- monoclinic EuDyAgS3 [C2/m]: r2SCAN energy above the hull (EAH) 18 meV/atom, density of states at the Fermi level 0.24 per eV per atom, band-structure Sommerfeld coefficient γ_band 3.42 mJ/(mol K²), D_calc 6.35 g/cm³, net magnetic moment excluding Dy 4f moments 0.00 μB per formula unit
- Ni6GaAl3 [P21/m]: r2SCAN energy above the hull (EAH) 38 meV/atom, E_coh 4.65 eV/atom, density of states at the Fermi level 0.53 per eV per atom, band-structure Sommerfeld coefficient γ_band 12.4 mJ/(mol K²), D_calc 7.28 g/cm³
- cubic FeCo3 [Fm-3m]: r2SCAN energy above the hull (EAH) 29 meV/atom, E_coh 4.79 eV/atom, density of states at the Fermi level 0.89 per eV per atom, band-structure Sommerfeld coefficient γ_band 8.40 mJ/(mol K²), D_calc 8.64 g/cm³
- ScHfCo10 [Pmmm]: r2SCAN energy above the hull (EAH) 68 meV/atom, E_coh 4.89 eV/atom, density of states at the Fermi level 0.86 per eV per atom, band-structure Sommerfeld coefficient γ_band 24.2 mJ/(mol K²), D_calc 8.75 g/cm³, formation energy E_f calculated with spin–orbit coupling (SOC) -0.086 eV/atom
- TaVC2 [R-3m]: r2SCAN energy above the hull (EAH) 62 meV/atom, density of states at the Fermi level 0.35 per eV per atom, band-structure Sommerfeld coefficient γ_band 3.32 mJ/(mol K²), D_calc 10.49 g/cm³, formation energy E_f calculated with spin–orbit coupling (SOC) -0.582 eV/atom
- hexagonal ScAgGe [P-6m2]: r2SCAN energy above the hull (EAH) 120 meV/atom, E_coh 4.07 eV/atom, density of states at the Fermi level 0.15 per eV per atom, band-structure Sommerfeld coefficient γ_band 1.08 mJ/(mol K²), D_calc 6.66 g/cm³
- Y3Pd7Si4 [C2/m]: r2SCAN energy above the hull (EAH) 21 meV/atom, E_coh 5.22 eV/atom, density of states at the Fermi level 0.42 per eV per atom, band-structure Sommerfeld coefficient γ_band 13.7 mJ/(mol K²), D_calc 7.84 g/cm³
- orthorhombic V5Ir [Cmmm]: r2SCAN energy above the hull (EAH) 40 meV/atom, E_coh 5.43 eV/atom, density of states at the Fermi level 0.68 per eV per atom, band-structure Sommerfeld coefficient γ_band 9.66 mJ/(mol K²), D_calc 9.34 g/cm³, formation energy E_f calculated with spin–orbit coupling (SOC) -0.358 eV/atom
- orthorhombic KBeCrTe3 [Cmcm]: r2SCAN+rVV10 energy above the hull (EAH) 33 meV/atom, E_coh 3.34 eV/atom, density of states at the Fermi level 0.14 per eV per atom, band-structure Sommerfeld coefficient γ_band 1.98 mJ/(mol K²), D_calc 4.89 g/cm³, formation energy E_f calculated with spin–orbit coupling (SOC) -0.655 eV/atom
- orthorhombic CaYGe2 [Amm2]: r2SCAN energy above the hull (EAH) 45 meV/atom, E_coh 4.31 eV/atom, density of states at the Fermi level 0.54 per eV per atom, band-structure Sommerfeld coefficient γ_band 5.12 mJ/(mol K²), D_calc 4.86 g/cm³
- V4IrGaC2 [P-6m2]: r2SCAN energy above the hull (EAH) 1 meV/atom, E_coh 6.10 eV/atom, density of states at the Fermi level 0.51 per eV per atom, band-structure Sommerfeld coefficient γ_band 9.60 mJ/(mol K²), D_calc 8.81 g/cm³, formation energy E_f calculated with spin–orbit coupling (SOC) -0.612 eV/atom
- FrPdTe [C2/m]: r2SCAN+rVV10 energy above the hull (EAH) 11 meV/atom, density of states at the Fermi level 0.30 per eV per atom, band-structure Sommerfeld coefficient γ_band 2.13 mJ/(mol K²), D_calc 6.93 g/cm³, formation energy E_f calculated with spin–orbit coupling (SOC) -0.765 eV/atom
- Nb2Mn4Si5 [Ibam]: r2SCAN energy above the hull (EAH) 0.0 meV/atom, E_coh 4.97 eV/atom, density of states at the Fermi level 0.41 per eV per atom, band-structure Sommerfeld coefficient γ_band 10.8 mJ/(mol K²), D_calc 6.22 g/cm³
- hexagonal Hf9Mo4Ge [P63/mmc]: r2SCAN energy above the hull (EAH) 0.0 meV/atom, E_coh 6.21 eV/atom, density of states at the Fermi level 0.57 per eV per atom, band-structure Sommerfeld coefficient γ_band 18.9 mJ/(mol K²), D_calc 12.18 g/cm³, formation energy E_f calculated with spin–orbit coupling (SOC) -0.233 eV/atom
- tetragonal LaZnIn5 [P4/mmm]: r2SCAN energy above the hull (EAH) 37 meV/atom, E_coh 2.81 eV/atom, density of states at the Fermi level 0.37 per eV per atom, band-structure Sommerfeld coefficient γ_band 6.09 mJ/(mol K²), D_calc 7.19 g/cm³
- rhombohedral La2NiSi [R3m]: r2SCAN energy above the hull (EAH) 28 meV/atom, E_coh 4.87 eV/atom, density of states at the Fermi level 0.34 per eV per atom, band-structure Sommerfeld coefficient γ_band 3.20 mJ/(mol K²), D_calc 5.36 g/cm³
- Sc4AgS2 [Cmcm]: r2SCAN energy above the hull (EAH) 7 meV/atom, E_coh 4.86 eV/atom, density of states at the Fermi level 0.48 per eV per atom, band-structure Sommerfeld coefficient γ_band 7.98 mJ/(mol K²), D_calc 4.19 g/cm³
- monoclinic K2YbHgF6 [C2]: r2SCAN energy above the hull (EAH) 181 meV/atom, E_coh 3.92 eV/atom, density of states at the Fermi level 0.15 per eV per atom, band-structure Sommerfeld coefficient γ_band 3.6 mJ/(mol K²), D_calc 5.15 g/cm³, formation energy E_f calculated with spin–orbit coupling (SOC) -2.980 eV/atom
- hexagonal C [P6/mmm]: r2SCAN+rVV10 energy above the hull (EAH) 12 meV/atom, E_coh 7.70 eV/atom, density of states at the Fermi level 0.015 per eV per atom, band-structure Sommerfeld coefficient γ_band 0.04 mJ/(mol K²), D_calc 2.15 g/cm³; vs experiment: C (diamond, Fd-3m): cohesive energy = 711 kJ/mol, or 7.37 eV per atom (0 K); C (graphite, P63/mmc): Sommerfeld coefficient = 0.0138 mJ/(mol K²); C (hexagonal diamond, P63/mmc): density = 3.51 g/cm³ (theoretical density)
- tetragonal Ta2CN [P4/mmm]: r2SCAN energy above the hull (EAH) 178 meV/atom, E_coh 7.92 eV/atom, density of states at the Fermi level 0.36 per eV per atom, band-structure Sommerfeld coefficient γ_band 3.44 mJ/(mol K²), D_calc 14.83 g/cm³, formation energy E_f calculated with spin–orbit coupling (SOC) -0.835 eV/atom
- cubic Sc4Pt7Ga6 [Im-3m]: r2SCAN energy above the hull (EAH) 0.0 meV/atom, E_coh 5.38 eV/atom, density of states at the Fermi level 0.28 per eV per atom, band-structure Sommerfeld coefficient γ_band 11.4 mJ/(mol K²), D_calc 11.68 g/cm³, formation energy E_f calculated with spin–orbit coupling (SOC) -1.078 eV/atom
- tetragonal SrMn2C2 [I4/mmm]: r2SCAN energy above the hull (EAH) 46 meV/atom, E_coh 4.77 eV/atom, density of states at the Fermi level 0.26 per eV per atom, band-structure Sommerfeld coefficient γ_band 3.05 mJ/(mol K²), D_calc 5.47 g/cm³
- Ba3Mg2In4 [C2/m]: r2SCAN energy above the hull (EAH) 51 meV/atom, E_coh 2.59 eV/atom, density of states at the Fermi level 0.66 per eV per atom, band-structure Sommerfeld coefficient γ_band 14.04 mJ/(mol K²), D_calc 4.88 g/cm³
- La2FeSi2 [C2/m]: r2SCAN energy above the hull (EAH) 69 meV/atom, E_coh 4.95 eV/atom, density of states at the Fermi level 0.52 per eV per atom, band-structure Sommerfeld coefficient γ_band 6.10 mJ/(mol K²), D_calc 5.64 g/cm³
- hexagonal Gd3Ni8Sn4 [P63mc]: r2SCAN energy above the hull (EAH) 3 meV/atom, E_coh 4.60 eV/atom, density of states at the Fermi level 0.85 per eV per atom, band-structure Sommerfeld coefficient γ_band 30.0 mJ/(mol K²), D_calc 9.28 g/cm³, formation energy E_f calculated with spin–orbit coupling (SOC) -0.443 eV/atom
- cubic MnAl12 [Im-3]: r2SCAN energy above the hull (EAH) 3 meV/atom, E_coh 3.63 eV/atom, density of states at the Fermi level 0.29 per eV per atom, band-structure Sommerfeld coefficient γ_band 8.7 mJ/(mol K²), D_calc 3.03 g/cm³
- tetragonal Sr2Pd3AlGe4 [P-4m2]: r2SCAN energy above the hull (EAH) 69 meV/atom, E_coh 4.16 eV/atom, density of states at the Fermi level 0.41 per eV per atom, band-structure Sommerfeld coefficient γ_band 9.6 mJ/(mol K²), D_calc 6.77 g/cm³
- Nb2Pd8In [C2/m]: r2SCAN energy above the hull (EAH) 88 meV/atom, E_coh 4.77 eV/atom, density of states at the Fermi level 0.56 per eV per atom, band-structure Sommerfeld coefficient γ_band 14.6 mJ/(mol K²), D_calc 10.98 g/cm³
- orthorhombic Sr2Au2Sn [Immm]: r2SCAN energy above the hull (EAH) 14 meV/atom, E_coh 3.54 eV/atom, density of states at the Fermi level 0.26 per eV per atom, band-structure Sommerfeld coefficient γ_band 3.10 mJ/(mol K²), D_calc 8.32 g/cm³, formation energy E_f calculated with spin–orbit coupling (SOC) -0.802 eV/atom
- SrPd2Ag4 [I4/mmm]: r2SCAN energy above the hull (EAH) 60 meV/atom, E_coh 3.30 eV/atom, density of states at the Fermi level 0.31 per eV per atom, band-structure Sommerfeld coefficient γ_band 5.18 mJ/(mol K²), D_calc 9.05 g/cm³
- Cu3Te2S [Cmcm]: r2SCAN energy above the hull (EAH) 12 meV/atom, E_coh 3.34 eV/atom, density of states at the Fermi level 0.32 per eV per atom, band-structure Sommerfeld coefficient γ_band 4.50 mJ/(mol K²), D_calc 6.16 g/cm³, formation energy E_f calculated with spin–orbit coupling (SOC) -0.142 eV/atom
- monoclinic Ba12InC18H4 [C2/m]: r2SCAN+rVV10 energy above the hull (EAH) 183 meV/atom, E_coh 5.15 eV/atom, density of states at the Fermi level 0.16 per eV per atom, band-structure Sommerfeld coefficient γ_band 13.3 mJ/(mol K²), D_calc 4.43 g/cm³